{"formula": "Al₅As₃S₃", "sg": "Pmm2", "case": "carbon substituting for arsenic (C_As), 1c position, (x, y, z) = (0.5, 0, 0.26), growth chemical potentials minimizing the defect's E_form", "xc": "r2SCAN with HSE06 band edges", "charge-state 0 formation energy (E_F at the VB maximum) [eV]": 2.19, "charge-state -1 formation energy (E_F at the VB maximum) [eV]": 2.27}
{"formula": "NdCuS₂", "sg": "P2₁/c", "case": "hydrogen at an interstitial site (Hᵢ), under the most favorable growth conditions for the defect", "xc": "r2SCAN with HSE06 band edges", "charge-state +1 formation energy (E_F at the VB maximum) [eV]": 0.67, "charge-state 0 formation energy (E_F at the VB maximum) [eV]": 1.94, "charge-state -1 formation energy (E_F at the VB maximum) [eV]": 2.98}
{"formula": "ordered Cd₀.₅Zn₀.₅Se", "sg": "R3m", "case": "lithium substituting for zinc (Li_Zn), under the most favorable growth conditions for the defect", "xc": "r2SCAN+rVV10 with HSE06 band edges", "charge-state +1 formation energy (E_F at the VB maximum) [eV]": 1.48, "charge-state 0 formation energy (E_F at the VB maximum) [eV]": 0.82, "charge-state -1 formation energy (E_F at the VB maximum) [eV]": 0.91}
{"formula": "FrSc(SeO₄)₂", "sg": "P3̄", "case": "hydrogen at an interstitial site (Hᵢ), μ_i fixed by the host's decomposition phases", "xc": "r2SCAN with HSE06 band edges", "charge-state +1 formation energy (E_F at the VB maximum) [eV]": -1.87, "charge-state 0 formation energy (E_F at the VB maximum) [eV]": 1.72, "charge-state -1 formation energy (E_F at the VB maximum) [eV]": 4.64}
{"formula": "ferroelectric LiNbO3", "sg": "R3c", "case": "B on Li's site, in the growth that favours it most", "xc": "r2SCAN with HSE06 band edges", "remark": "further charges may be stable", "charge-state +2 formation energy (E_F at the VB maximum) [eV]": -6.41, "charge-state +1 formation energy (E_F at the VB maximum) [eV]": -2.27}
{"formula": "orthorhombic silver aluminum oxide", "case": "aluminum vacancy defect (v_Al), μ_i fixed by the host's decomposition phases", "xc": "r2SCAN with HSE06 band edges", "charge-state -2 formation energy (E_F at the VB maximum) [eV]": 7.09, "charge-state -3 formation energy (E_F at the VB maximum) [eV]": 9.75}
{"formula": "orthorhombic CZGS", "case": "copper vacancy defect (v_Cu), under the most favorable growth conditions for the defect", "xc": "r2SCAN with HSE06 band edges", "charge-state 0 formation energy (E_F at the VB maximum) [eV]": 0.90, "charge-state -1 formation energy (E_F at the VB maximum) [eV]": 0.99}
{"formula": "ordered In₀.₅Al₀.₅Sb", "sg": "R3m", "case": "europium substituting for indium (Eu_In), under the most favorable growth conditions for the defect", "xc": "r2SCAN+rVV10 with HSE06 band edges", "remark": "further charges may be stable", "charge-state 0 formation energy (E_F at the VB maximum) [eV]": 2.15, "charge-state -1 formation energy (E_F at the VB maximum) [eV]": 2.43, "charge-state -2 formation energy (E_F at the VB maximum) [eV]": 4.12}
{"formula": "Ge₃SeS₂", "sg": "P2₁/m", "case": "hydrogen at an interstitial site (Hᵢ), under the most favorable growth conditions for the defect", "xc": "r2SCAN+rVV10 with HSE06 band edges", "charge-state +1 formation energy (E_F at the VB maximum) [eV]": 1.06, "charge-state -1 formation energy (E_F at the VB maximum) [eV]": 1.86}
{"formula": "Pd(NO₃)₂ (palladium(II) nitrate)", "sg": "P2₁/c", "case": "carbon substituting for oxygen (C_O), position 4e, fractional coordinates 0.33, 0.19, 0.96, with the crystal's decomposition phases as atomic reservoirs", "xc": "r2SCAN+rVV10 with HSE06 band edges", "charge-state +1 formation energy (E_F at the VB maximum) [eV]": 8.01, "charge-state 0 formation energy (E_F at the VB maximum) [eV]": 8.87, "charge-state -1 formation energy (E_F at the VB maximum) [eV]": 11.01, "charge-state -2 formation energy (E_F at the VB maximum) [eV]": 14.80}
{"formula": "Cu₂ZnSnSe₄ (CZTSe)", "sg": "I4̄2m", "case": "fluorine substituting for selenium (F_Se), under the most favorable growth conditions for the defect", "xc": "r2SCAN with HSE06 band edges", "remark": "further charges may be stable", "charge-state +1 formation energy (E_F at the VB maximum) [eV]": 1.02, "charge-state 0 formation energy (E_F at the VB maximum) [eV]": 1.58, "charge-state -1 formation energy (E_F at the VB maximum) [eV]": 2.09}
{"formula": "CdSnAsP", "sg": "I2₁2₁2₁", "case": "hydrogen at an interstitial site (Hᵢ), under the most favorable growth conditions for the defect", "xc": "r2SCAN+rVV10 with HSE06 band edges", "charge-state +1 formation energy (E_F at the VB maximum) [eV]": 0.70, "charge-state 0 formation energy (E_F at the VB maximum) [eV]": 1.44, "charge-state -1 formation energy (E_F at the VB maximum) [eV]": 2.77}
{"formula": "AgSnO(PO4)", "sg": "C2/c", "case": "Ag on Sn's site, in equilibrium with the phases into which the crystal would decompose", "xc": "r2SCAN with HSE06 band edges", "charge-state -2 formation energy (E_F at the VB maximum) [eV]": 5.27, "charge-state -3 formation energy (E_F at the VB maximum) [eV]": 8.59}
{"formula": "Ag2HgSiTe3Se", "sg": "Cm", "case": "Se vacancy, in the growth that favours it most", "xc": "r2SCAN+rVV10 with HSE06 band edges", "remark": "further charges may be stable", "charge-state 0 formation energy (E_F at the VB maximum) [eV]": 0.82}
{"formula": "rock salt lanthanum phosphide", "sg": "Fm3̄m", "case": "hafnium substituting for lanthanum (Hf_La), under the most favorable growth conditions for the defect", "xc": "r2SCAN+rVV10 with HSE06 band edges", "charge-state +1 formation energy (E_F at the VB maximum) [eV]": 0.25, "charge-state 0 formation energy (E_F at the VB maximum) [eV]": 0.37}
{"formula": "RbNaZn2P2", "sg": "P-3m1", "case": "Na on Zn's site, in the growth that favours it most", "xc": "r2SCAN with HSE06 band edges", "remark": "further charges may be stable", "charge-state 0 formation energy (E_F at the VB maximum) [eV]": 1.38, "charge-state -1 formation energy (E_F at the VB maximum) [eV]": 2.07}